Computed values

1. cubic Co2GeMn (space group Fm-3m): DFT-r2SCAN unit-cell volume (16 atoms) 183.8 Å³
2. tetragonal AgMoPt2 (space group P4/mmm): EAM (force field) unit-cell volume 62.72 Å³, number of atoms in the cell 4, volume per atom 15.68 Å³
3. AlP (space group I4mm): DFT-PBEsol unit-cell volume (4 atoms) 69.26 Å³
4. hexagonal GeOSc2 (space group P63/mmc): MS-PBEl unit-cell volume (Z = 2) 122.5 Å³
5. orthorhombic BaCuPb2 (space group Cmcm): vdW-DF-cx unit-cell volume 467.3 Å³, number of formula units Z 4
6. rhombohedral ordered Ga0.5Al0.5Sb (space group R3m): DFT-PBEsol unit-cell volume (hexagonal axes) 347.4 Å³, number of atoms in the cell 12
7. tetragonal stannous sulfide (SnS) (space group I4/mmm): DFT-PBEsol unit-cell volume 205.2 Å³, number of formula units Z 4
8. orthorhombic CdGaSbTe (space group Pca21): r2SCAN+rVV10 unit-cell volume (16 atoms) 501.0 Å³
9. Tl6TeO12 (space group R-3): DFT-r2SCAN unit-cell volume (hexagonal axes) 777.5 Å³, number of formula units Z 3
10. triclinic CaFeO7P2 (space group P-1): r2SCAN+U unit-cell volume (22 atoms) 270.6 Å³
11. tetragonal MoRhV2 (space group P4/mmm): DFT-r2SCAN unit-cell volume 55.84 Å³, number of atoms in the cell 4
12. monoclinic Cu2MgS3SiTe (space group Cm): DFT-r2SCAN unit-cell volume 329.3 Å³, number of formula units Z 2, volume per atom 20.58 Å³
13. TiTa3Nb2Ge3 (space group R3): DFT-r2SCAN unit-cell volume (hexagonal axes) 486.6 Å³, number of atoms in the cell 27
14. antiperovskite CCo3Sn: DFT-PBEsol unit-cell volume 54.51 Å³, number of atoms in the cell 5
15. cubic C3GeSi4 (space group P-43m): MACE-MPA-0 (machine-learned potential) unit-cell volume 102.4 Å³, number of atoms in the cell 8
16. tetragonal ordered Sn0.1Si0.4Ge0.5 (space group I-4): rSCAN unit-cell volume 453.5 Å³, number of atoms in the cell 20
17. tetragonal SeTe2Zn3 (space group I-4m2): Stillinger-Weber (force field) unit-cell volume 318.0 Å³, number of atoms in the cell 12
18. monoclinic Au4Ba7P (space group Cm): DFT-r2SCAN unit-cell volume (24 atoms) 966.0 Å³
19. monoclinic BiK2S3SeY (space group Pm): DFT-PBEsol unit-cell volume (Z = 1) 212.8 Å³
20. tetragonal PdO (space group P42/mmc): DFT-PBE unit-cell volume (Z = 2) 51.60 Å³
21. rhombohedral MnPaRu2 (space group R-3m): DFT-r2SCAN unit-cell volume (hexagonal axes, Z = 3) 211.8 Å³
22. NiTi7V7O24(PO4) (space group P1): r2SCAN+U unit-cell volume 532.0 Å³, number of atoms in the cell 44
23. trigonal FeKMo2O8 (space group P-3m1): r2SCAN+U unit-cell volume (12 atoms) 198.2 Å³
24. tetragonal Ag5WZn4 (space group P4/mmm): PET-OMat-S (machine-learned potential) unit-cell volume (Z = 1) 162.2 Å³
25. trigonal AlCu3GaHf2Ni (space group P3m1): PET-OMat-S (machine-learned potential) unit-cell volume (Z = 2) 239.7 Å³
26. orthorhombic GaInSrZn2 (space group Imm2): DFT-r2SCAN unit-cell volume 218.6 Å³, number of atoms in the cell 10
27. orthorhombic Al5Ti3 (space group Pmmm): DFT-r2SCAN unit-cell volume (8 atoms) 126.5 Å³
28. orthorhombic FeMnNi (space group Imm2): MEAM (force field) unit-cell volume (Z = 2) 70.65 Å³
29. orthorhombic C2CaCo (space group Amm2): DFT-r2SCAN unit-cell volume 100.5 Å³, number of atoms in the cell 8
30. tetragonal AgLaPbSb (space group P4/nmm): DFT-PBE unit-cell volume 220.5 Å³, number of atoms in the cell 8, volume per atom 27.56 Å³
31. orthorhombic ordered Ta0.25Nb0.75Bi (space group Pmm2): DFT-PBE unit-cell volume (8 atoms) 186.2 Å³, volume per atom 23.27 Å³
32. orthorhombic CsCuNa2O2 (space group Fmmm): DFT-HSE06 unit-cell volume (24 atoms) 431.5 Å³